orthorhombic manganese gallium nitride (Cmcm) by r2SCAN -> energy of formation -0.41 eV/atom